Computed values

compound, symmetry, functional, resistivity–mean free path product along the worst axis [×10⁻¹⁶ Ω m²]
NiPd6Ti, #123, r²SCAN, 19.9
Al2C2TaTi3, #156, r²SCAN, 40.6
NbNiRhCu, I-4m2, r²SCAN, 13.3
Ni2Zr3, #71, r²SCAN, 18.8
niobium digermanide, #70, r²SCAN, 31.1
GeSiTi, #43, r²SCAN, 14.6
NbRuRhPt, Pmmm, r²SCAN, 12.2
C3P3Sc2Ta4, #15, r²SCAN, 42.3